Q: What does r2SCAN give for Cu2AsSe4 [P-42m]?
A: The density of states at the Fermi level is 0.76 per eV per atom.